First-principles data

rev-vdW-DF2 gives a 2D form of ordered Sn$_{0.5}$Ge$_{0.5}$Te (double layer, 180° relative rotation, Sn over a deeper Te site) an interlayer binding energy of the bilayer of 0.384 J/m². rev-vdW-DF2 predicts that a 2D form of O3 Sn1 Zn1 (bilayer, parallel stacking, O above subsurface O) has an interlayer binding energy of the bilayer of 0.338 J/m². LDA predicts that a 2D form of Br2 Cd1 (bilayer, parallel stacking, Br above subsurface Br) has an interlayer binding energy of the bilayer of 0.120 J/m².